Calculated properties

TiNbMn2 intermetallic (space group Fm-3m), double counting: fixed, bands: pbesol, kelvin: 600 by PBEsol+DMFT at 600 K with a fixed double counting -> DMFT magnetic-ion character of the band-edge states (lesser of the two edge values, 0 if there is no gap or a broad band defines it) 0.00 %
C15 Laves phase CeRh2 by r²SCAN -> interband imaginary permittivity ε″ at 3 eV 19, interband imaginary permittivity ε″ at 5 eV 9.3
barium manganese sulfide (Ba3Mn2S7) (space group I4/mmm) by r²SCAN -> square root of the per-axis mean-square displacement (MSD) of Ba at 298 K 0.109 angstrom, square root of the per-axis mean-square displacement (MSD) of Mn at 298 K 0.096 angstrom, square root of the per-axis mean-square displacement (MSD) of S at 298 K 0.118 angstrom
Mg2PtIn (space group P63/mmc) by r²SCAN -> plasma energy ħω_p 5.55 eV, root mean square (RMS) electron velocity on the Fermi surface 8.74 ×10⁵ m/s, λ × ρ0 14.9 ×10⁻¹⁶ Ω m², minimum plasma frequency 4.05 eV, maximum plasma energy ħω_p 6.17 eV, electrical resistivity times electron mean free path (ρ·λ) for transport along the best axis 12.7 ×10⁻¹⁶ Ω m²
cesium yttrium plutonium oxide (Cs3Y3PuO8) (space group R-3m) by HSE06 -> calculated min. direct gap 3.20 eV
yttrium gold silicide (YAu2Si2) (space group I4/mmm) by r²SCAN -> relative increase in electrical resistivity with temperature at room temperature 0.36 % per K, electrical resistivity at 77 K 3.3 μΩ cm, lowest 8 nm nanowire resistivity among the three axes at room temperature 35 μΩ cm, current-weighted average electron MFP ⟨ℓ⟩ at room temperature 10 nm, τ_Drude (300 K) 11 fs, electronic contribution to the thermal conductivity at room temperature (Wiedemann–Franz law) 41 W/(m K)
LiCaMgSiN3 (space group C2/m) by r²SCAN -> Frohlich constant for electrons 2.59, polaron binding energy E_pol (electron) 187 meV, hole Fröhlich parameter αh 2.48, polaron binding energy Ep (holes) 177 meV, m* (hole polaron) 2.2 m_0, effective longitudinal optical phonon frequency 69 meV
nickel indium zirconium telluride (NiInZrTe3) (space group P21/m) by r2SCAN+rVV10 -> interband imaginary permittivity ε″ at 3 eV 12, interband imaginary permittivity ε″ at 5 eV 8.7